| crystal | space group | theory | interband imaginary permittivity ε″ at 3 eV | interband imaginary permittivity ε″ at 5 eV |
|---|---|---|---|---|
| monoclinic intermetallic La4Pt2Ag5 | P2/m | r2SCAN meta-GGA | 8.5 | 6.7 |